[LDA] gamma titanium aluminide, +3% biaxial strain in the (001) plane: mean density of states in a window of roughly ±0.2 eV centred on E_F = 0.898 states/eV per atom, average electron speed at the Fermi level = 3.710 10⁵ m/s, Drude ħω_p (rms average over x, y and z) = 4.844 eV, basal-plane Drude plasma energy ħω_p = 5.053 eV, bare c-axis plasma frequency ω_p,c = 4.397 eV, ρ × λ (directional average) = 8.764 10⁻¹⁶ Ω m²
[HSE06@PBE] Cs2AgInCl6 double perovskite (space group Fm-3m), on the lattice of Cs2AgBiCl6: calculated energy band gap = 2.40 eV
[r2SCAN] TmMn6GaSn5 (space group P-6m2): volume per atom = 18.6 Å^3/atom
[r2SCAN] SrRhSi (space group Pnma): magnetic moment per atom = 0.00 μ_B/atom
[r2SCAN] Ta2RuPt (space group I4/mmm): calculated energy band gap = 0.00 eV
[PBE] BiCdS2Br (space group C2/m): magnetic moment per atom = 0.00 μ_B/atom
[r2SCAN] CeNiGe3 (space group Cmmm): maximum atomic magnetic moment μ_max = 0.88 Bohr magnetons, spontaneous magnetization = 0.00 T, magnitude of the spin polarization at the Fermi level = 0.0 %, energy gain of the FM state over the most stable alternative spin configuration = -6 meV per magnetic atom
[HSE06@PBE] alpha-GeTe (space group R3m), +0.8% biaxial strain in the (0001) plane: calculated energy band gap = 0.82 eV; vs experiment: unstrained GeTe (R3m): optical gap 0.5 eV
[LDA against the same structure] lithium ferrite (space group F-43m), compare: structure: LDA energy relative to the lower-energy structure reported for its trial = -7 meV per atom
[PBEsol] Ti2CP (space group P63/mmc): crystal density = 4.71 g/cc, density of states at the Fermi energy = 0.66 per eV per atom
[r2SCAN] Ta4V5Cr3 (space group P-6m2): magnetic moment per atom = 0.00 μ_B/atom
[r²SCAN+rVV10] γ-lithium aluminate: static k value = 5.9
[r2SCAN] WMoBSi (space group P3m1), on the lattice of WMoCSi: mean density of states in a window of roughly ±0.2 eV centred on E_F = 0.722 states/eV per atom, average electron speed at the Fermi level = 3.482 10⁵ m/s, Drude ħω_p (rms average over x, y and z) = 5.015 eV, basal-plane Drude plasma energy ħω_p = 4.582 eV, bare c-axis plasma frequency ω_p,c = 5.786 eV, ρ × λ (directional average) = 8.158 10⁻¹⁶ Ω m²
[r²SCAN+rVV10] CsTl4Sr2I9 (space group Cm): crystal density = 5.41 g/cc, energy above the convex hull of competing phases = 29 meV per atom, E_coh per atom = 3.00 eV/atom
[r2SCAN] ThPt5Ge (space group R-3m): volume per atom = 17.8 Å^3/atom
[AMSET in r²SCAN with spin-orbit coupling] NaSbTe2 (space group R-3m), temperature: 300, carriers: holes, doping: 19: Seebeck coefficient calculated with AMSET at room temperature and a hole concentration of 10¹⁹ cm⁻³ = 489 uV/K
[HSE06] Ca5P3H (space group P63/mcm): calculated energy band gap = 1.33 eV
[r²SCAN+U] KCaMnO4 (space group Cmcm): E_f = -2.20 eV/atom
[DD-RSH-CAM with spin-orbit coupling] CsBaSb (space group Pnma): calculated DD-RSH-CAM minimum direct gap minus fundamental gap = 0.00 eV
[PET-MAD-S 1.6 (machine-learned potential)] Mo2RhPt (space group P4mm): lowest ω_opt(Γ) (< 0 if imaginary) = 56.93 cm⁻¹
[HSE06] PbAu2S2 (space group C2/c): calculated energy band gap = 1.61 eV
[r2SCAN] NbB12 (space group Fm-3m): crystal density = 3.74 g/cc, E_coh per atom = 6.24 eV/atom, density of states at the Fermi energy = 0.13 per eV per atom
[HSE06] thallium magnesium chloride (space group R-3): calculated minimum direct band gap = 4.79 eV
[PBEsol] cadmium fluoride (space group P4_2/mnm): lowest ω_opt(Γ) (< 0 if imaginary) = 30.95 cm⁻¹
[r2SCAN] Hf2Ti3Ta (space group P-6m2): E_f = 0.04 eV/atom
[r²SCAN+rVV10] BaMnSbF (space group P4/nmm): E_f = -2.10 eV/atom
[r2SCAN] orthorhombic chromium monoboride, no spin: E_f = -0.41 eV/atom; vs experiment: CrB (orthorhombic, Cmcm): formation enthalpy -75.4 kJ/mol
[PBE] Eu3Ge5 (space group Cmcm): crystal density = 7.31 g/cc, energy above the convex hull of competing phases = -38 meV per atom, E_coh per atom = 3.70 eV/atom, density of states at the Fermi energy = 0.65 per eV per atom
[r2SCAN] TiRu3Al2 (space group P-3m1): bulk resistivity × MFP, c direction = 11.98 10⁻¹⁶ Ω m²
[r2SCAN] lanthanum disilicide (space group P6/mmm): volume per atom = 21.7 Å^3/atom
[r2SCAN] Y3Ge5 (space group P-62m): E_f = -0.76 eV/atom
[r²SCAN+rVV10] Sc2Re2C3 (space group C2/m): magnetic moment per atom = 0.00 μ_B/atom